Calculated properties

Calculations on CaFeGaO4 (space group Cmcm) with r²SCAN+U shifted to the HSE06 gap yield a direct absorption onset at α = 1 μm⁻¹ of 4.23 eV, a theoretical optical absorption onset relative to E<sub>g</sub> of 0.09 eV, a direct absorption onset at α = 10 μm⁻¹ of 4.62 eV, an α at 589 nm (direct transitions only) of 0.00 per μm and an ideal solar cell efficiency η (thickness L = 0.5 μm, direct absorption) of 0.0 %.

With r²SCAN shifted to the HSE06 gap, we obtain for SrLaAl3O7 (space group Cmm2) a direct absorption onset at α = 1 μm⁻¹ of 6.34 eV, a theoretical optical absorption onset relative to E<sub>g</sub> of 0.24 eV, a direct absorption onset at α = 10 μm⁻¹ of 6.92 eV, an α at 589 nm (direct transitions only) of 0.00 per μm and an ideal solar cell efficiency η (thickness L = 0.5 μm, direct absorption) of 0.0 %.